When Co2Al5 (C2/m) is calculated with DFT (LDA), the volume of the unit cell is 175.2 Å³ and the number of atoms in the cell is 14. We ran DFT-r2SCAN on Na$_{3}$LiNp$_{2}$N$_{6}$ (C2/m) and found that its volume of the unit cell is 325.0 Å³ and its number of atoms in the cell is 24.